Q: What does r2SCAN+U give for CuMgFeO$_{3}$ in C2/m, no. 12?
A: The largest local moment is 3.84 μ_B, the magnetic polarization J is 0.00 T and the E(lowest non-FM order) − E(FM) is -95 meV per magnetic atom.

Q: What does r2SCAN+rVV10 give for Fe$_{3}$Zn$_{3}$As$_{4}$ in Im-3m, no. 229?
A: The largest local moment is 2.01 μ_B, the magnetic polarization J is 0.00 T, the absolute spin polarisation at the Fermi level is 0.00 % and the E(lowest non-FM order) − E(FM) is -107 meV per magnetic atom.